{"compound": "Sn₂Bi₂S₅", "space_group": "Cm", "method": "r2SCAN", "volume of the unit cell [Å³]": 490.4, "number of atoms in the cell": 18, "volume per atom [Å³]": 27.24}